Simulation summary

Calculations on Au1 Na1 Te1 (P6_3mc) with PBEsol+D3(BJ) (remark: doubtful: it relaxed to a cell whose proportions differ from the given one's by over 8%) yield a unit cell volume (Z = 2) of 134.5 Å³.
With r²SCAN+rVV10, we obtain for Zr2Ti2C3 (C2/m) a unit cell volume (Z = 2) of 186.4 Å³.
With LDA, we obtain for Ge3Si (P-4m2) a unit cell volume of 84.77 Å³ and a number of atoms in the cell of 4.
With PBEsol, we obtain for MgPbZrHfO6 (I-4) a unit cell volume (Z = 2) of 254.9 Å³ and a volume per atom of 12.75 Å³.
With PBE, we obtain for chalcopyrite silver gallium selenide (I-42d) a unit cell volume of 413.1 Å³, a number of formula units Z of 4 and a volume per atom of 25.82 Å³.
Calculations on Cu1 Ga2 Rh1 S5 (P2_1/m) with r²SCAN+rVV10 yield a unit cell volume (Z = 2) of 339.8 Å³.
Calculations on B5 C1 P5 Si1 (P3m1) with r²SCAN+rVV10 yield a unit cell volume of 137.0 Å³, a number of atoms in the cell of 12 and a volume per atom of 11.42 Å³.
Calculations on Ba1 F1 Ga1 O2 (P4/mmm) with LDA yield a unit cell volume (Z = 1) of 61.76 Å³.
Calculations on Ge2 La3 Sn4 (C2/m) with r²SCAN+SOC yield a unit cell volume (Z = 2) of 503.4 Å³.
With PET-OMat-S (machine-learned potential), we obtain for Br1 Cd1 Li1 S1 (P3m1) a unit cell volume of 104.8 Å³ and a number of formula units Z of 1.
Calculations on calcium arsenate (R-3c) with r2SCAN yield a unit cell volume (hexagonal axes) of 3093 Å³ and a number of atoms in the cell of 234.
Calculations on Bi2 F8 Fe1 (C2/m) with r²SCAN+rVV10 yield a unit cell volume (22 atoms) of 314.2 Å³.